Computed values

* intermetallic ScIrSn (#189): r2SCAN, for the best-conducting or the mean polarisation lowest plasmon resonance energy (max-conductivity or avg. polarization) 1.38 eV
* cesium copper sulfide CsCu₄S₃ (#123): r2SCAN+rVV10, for the best-conducting or the mean polarisation lowest plasmon resonance energy (max-conductivity or avg. polarization) 0.92 eV
* intermetallic CaMg₄Hg (#63): r2SCAN, for the best-conducting or the mean polarisation lowest plasmon resonance energy (max-conductivity or avg. polarization) 10.08 eV
* silver bromide AgBr₄ (#166): r2SCAN, for the best-conducting or the mean polarisation lowest plasmon resonance energy (max-conductivity or avg. polarization) 1.08 eV
* Hf2BTe (P63/mmc): r2SCAN, for the best-conducting or the mean polarisation lowest plasmon resonance energy (max-conductivity or avg. polarization) 18.64 eV
* In₃SbTe₂ (IST) (#164): r2SCAN, for the best-conducting or the mean polarisation (remark: above a zero of ε1 at 1.40 eV that is too damped to count) lowest plasmon resonance energy (max-conductivity or avg. polarization) 14.08 eV
* NaCa3Cu2O6 (Cm): r2SCAN+rVV10, for the best-conducting or the mean polarisation lowest plasmon resonance energy (max-conductivity or avg. polarization) 2.57 eV
* Na23Ba6B30 (P4/mmm), wavelength: 800, thickness: 10: r2SCAN, for the best-conducting or the mean polarisation lowest plasmon resonance energy (max-conductivity or avg. polarization) 2.40 eV
* SnNb₂CCl₂ (#164), wavelength: 633, thickness: 10: PBEsol, for the best-conducting or the mean polarisation lowest plasmon resonance energy (max-conductivity or avg. polarization) 9.88 eV
* calcium platinum germanide CaPt₂Ge₂ (#129), wavelength: 633, thickness: 10: PBEsol, for the best-conducting or the mean polarisation lowest plasmon resonance energy (max-conductivity or avg. polarization) 14.61 eV
* intermetallic Sr₂Mg₁₄Ga₃ (#166), wavelength: 350, thickness: 10: PBEsol, for the best-conducting or the mean polarisation lowest plasmon resonance energy (max-conductivity or avg. polarization) 10.90 eV
* Pd₄SiTe (#123): r2SCAN, for the best-conducting or the mean polarisation lowest plasmon resonance energy (max-conductivity or avg. polarization) 15.60 eV
* TaS₂ (tantalum disulfide) (#160): r2SCAN, for the best-conducting or the mean polarisation (remark: above a zero of ε1 at 2.15 eV that is too damped to count) lowest plasmon resonance energy (max-conductivity or avg. polarization) 22.13 eV
* intermetallic MgCuIn (#62), wavelength: 633, thickness: 10: r2SCAN, for the best-conducting or the mean polarisation lowest plasmon resonance energy (max-conductivity or avg. polarization) 12.39 eV
* calcium tin nitride Ca₃SnN (#62), wavelength: 633, thickness: 10: r2SCAN+rVV10, for the best-conducting or the mean polarisation lowest plasmon resonance energy (max-conductivity or avg. polarization) 1.58 eV, ħω at interband Im ε = 1 (best-conducting or mean polarization) 0.57 eV
* intermetallic Sr₂Cu₂Tl (#166), wavelength: 555, thickness: 10: PBEsol, for the best-conducting or the mean polarisation lowest plasmon resonance energy (max-conductivity or avg. polarization) 8.19 eV